With DFT (r2SCAN), we obtain for orthorhombic CaHfO3 (space group Pnma, No. 62) an electron DOS mass of 0.93 m_0, a density of states effective mass of holes m_dh of 2.20 m_0, a minimum energy separation to the next conduction band for states near the CBM of 0.10 eV, a minimum directional electron effective mass of 0.71 m_0, a heaviest principal electron mass of 1.31 m_0 and a splitting between the spin-up and spin-down conduction band minima of 0.00 eV.
Calculations on SrCa3O4 (space group Pm-3m) with a calculation of effective masses (r2SCAN on HSE06's structure, without spin-orbit coupling) yield an electron DOS mass of 1.32 m_0, a density of states effective mass of holes m_dh of 4.53 m_0, an average hole effective mass of 1.26 m_0, a minimum energy separation to the next conduction band for states near the CBM of 0.00 eV, a minimum directional electron effective mass of 0.57 m_0 and a heaviest principal electron mass of 0.57 m_0.
With DFT (r2SCAN), we obtain for wurtzite-kesterite Ag2ZnSiS4 an electron DOS mass of 0.23 m_0, a density of states effective mass of holes m_dh of 1.09 m_0, a minimum energy separation to the next conduction band for states near the CBM of 1.00 eV, a minimum directional electron effective mass of 0.21 m_0, a heaviest principal electron mass of 0.26 m_0 and a splitting between the spin-up and spin-down conduction band minima of 0.00 eV.